Computed values

G0W0 from r2SCAN (with r2SCAN's spin-orbit coupling added) run on tetragonal ordered Mg0.6Hg0.4Se [I-4m2] finished: calculated direct bandgap Eg,dir (G0W0 with SOC) = 1.64 eV, calculated offset of the smallest direct gap above the band gap in G0W0 with SOC = 0.00 eV
G0W0 from r2SCAN (with r2SCAN's spin-orbit coupling added) run on antifluorite Mg2Ge [Fm-3m] finished: calculated direct bandgap Eg,dir (G0W0 with SOC) = 1.91 eV, calculated offset of the smallest direct gap above the band gap in G0W0 with SOC = 1.23 eV